Calculated properties

crystal & space group & case & functional & remark & result \\
\hline
La3TiO4Cl5 & Pnma & - & r²SCAN & - & energy above hull (E_hull) 0.0 meV per atom; cohesive energy E_c 5.89 eV atom⁻¹; mass density 4.64 g/cm³ \\
BaSrZr2S6 & Pmc2_1 & - & r²SCANh, of the electrons alone, at long wavelengths & - & birefringence 0.042; refractive index n 2.730 \\
Pr2Te4O11 & C2/c & - & r²SCAN & - & lattice vibrational free energy at 50 K 59 meV per atom; lattice vibrational free energy at 100 K 57 meV per atom; lattice vibrational free energy at 200 K 44 meV per atom; lattice vibrational free energy at 298 K 23 meV per atom; lattice vibrational free energy at 600 K -78 meV per atom; lattice vibrational free energy at 1000 K -268 meV per atom \\
cubic BaF2(110)/monoclinic AlNbO4(110) heterojunction & - & - & r²SCAN+rVV10 with HSE06 band edges & - & band offset VBM(BaF2) − VBM(AlNbO4) -2.38 eV; band offset CBM(BaF2) − CBM(AlNbO4) 1.34 eV \\
ScMn2Pt9 & P4/mmm & - & r²SCAN & - & V_zz at the Sc nucleus -0.15 ×10²¹ V/m²; scandium electric field gradient (EFG) asymmetry parameter 0.00; magnitude of e²qQ/h at the Sc site 0.788 MHz; highest nuclear quadrupole resonance frequency of scandium 0.169 MHz \\
Bi3AsSe3 & P2_1/m & neutral missing Se atom & r²SCAN & - & change in net magnetic moment per vacancy 0.00 Bohr magnetons \\
2H-MoTe2 & P63/mmc & - & r²SCAN & - & hole polaron binding energy (Fröhlich model) 3 meV; large-polaron binding energy for electrons 2 meV \\
C10H8Br4Cu2S8 & P21/c & - & HSE & - & calculated smallest direct band-gap energy E_g,dir 0.29 eV; calculated fundamental gap including spin–orbit effects 0.28 eV; calculated lowest direct bandgap including spin-orbit interaction 0.28 eV \\
Pt5CdAs & P4/mmm & - & r²SCAN & - & mass density 16.86 g/cm³; E_hull (compound itself excluded from the hull) -24 meV per atom; cohesive energy E_c 4.92 eV atom⁻¹; density of states at the Fermi level 0.41 per eV per atom \\
magnesium orthogermanate (Mg2GeO4) & Imma & N dopant on an O site, Wyckoff position 8i (0.22, 0.25, 0.0), at the chemical potential limit that most favours the defect & r²SCAN with HSE06 band edges & further charges may be stable & E_f(q = 0, E_F = E_VBM) 3.09 eV; E_f(q = -1, E_F = E_VBM) 5.75 eV \\
lanthanum orthoantimonate (LaSbO4) & P2_1/c & N dopant on an O site, Wyckoff 4e, x = 0.26, y = 0.56, z = 0.47 & r²SCAN with HSE06 band edges & - & unpaired electron count at charge +1 0.00; unpaired electron count at charge 0 1; unpaired electron count at charge -1 0.00 \\
LaTiNbGe2 & I-4m2 & - & r²SCAN & - & product of resistivity and electron mean free path along the least favourable axis 36.6 ×10⁻¹⁶ Ω m² \\
Cr3BO6 & Pnma & - & HSE & - & size of the largest magnetic moment inside any chromium atomic sphere 2.37 Bohr magnetons \\
Fr2NbOF5 & I4mm & - & HSE & - & calculated energy band gap 6.30 eV \\
Cs2PoBr2Cl4 & I4/mmm & - & GGA-PBEsol & - & direction-averaged optical dielectric constant 3.531; n_∞ (orientational average) 1.879; refractive index difference n_e − n_o 0.085 \\
TiTaP & Pnma & - & r²SCAN & - & imaginary dielectric function ε_2 (interband only) at 0.5 eV 66; imaginary dielectric function ε_2 (interband only) at 0.75 eV 45; imaginary dielectric function ε_2 (interband only) at 1 eV 34; imaginary dielectric function ε_2 (interband only) at 1.25 eV 30; imaginary dielectric function ε_2 (interband only) at 1.5 eV 29; imaginary dielectric function ε_2 (interband only) at 2 eV 25 \\